Compound  Space group  Functional  Result
ThIrI  P4/nmm  r2SCAN+rVV10  conventional cell volume (Z = 2) 174.5 Å³; volume per atom 29.09 Å³
Na7LiO4  P-43m  PBEsol  unit-cell volume 161.7 Å³; number of formula units Z 1
magnesium tetraborate  Ama2  r2SCAN+rVV10  unit cell volume (48 atoms) 363.8 Å³
KTl3In2Cl6  C2/m  r2SCAN+rVV10  cell volume 759.1 Å³; number of atoms in the cell 24; volume per atom 31.63 Å³
CsAgCl2  P4/mmm  r²SCAN  cell volume 158.0 Å³; number of formula units Z 1
TiCoPd3Si10  R3m  PBE  conventional cell volume (hexagonal axes, Z = 3) 704.2 Å³; volume per atom 15.65 Å³
NaCu2S2  R-3m  r2SCAN+rVV10  cell volume (hexagonal axes, 15 atoms) 267.1 Å³
lutetium oxide chloride  P4/nmm  r²SCAN  volume of the conventional unit cell 96.84 Å³; number of formula units Z 2; volume per atom 16.14 Å³
Zr3V3C2N4  P3m1  MACE-MPA-0 (machine-learned potential)  unit cell volume 128.1 Å³; number of atoms in the cell 12; volume per atom 10.68 Å³
Ir2PdSi2  P4/mbm  r2SCAN+SOC  cell volume (Z = 2) 136.7 Å³
LiNiCr(PO4)2  Cm  r2SCAN+U  unit cell volume 259.2 Å³; number of formula units Z 2
CaTi2Ga4  I4/mmm  LDA  volume of the conventional unit cell 232.7 Å³; number of formula units Z 2; volume per atom 16.62 Å³
TaAl  Cmcm  r²SCAN  cell volume V 132.3 Å³; number of atoms in the cell 8
tungsten digermanide  I4/mmm  PBE  unit cell volume 92.54 Å³; number of atoms in the cell 6
AlCO4  P-3  r2SCAN+rVV10  volume of the unit cell (24 atoms) 354.2 Å³; volume per atom 14.76 Å³
NpGeTe  I4/mmm  r2SCAN+rVV10  cell volume V (12 atoms) 304.3 Å³